1. tetragonal InThTe in P4/nmm: DFT-PBEsol ΔHf -0.81 eV per atom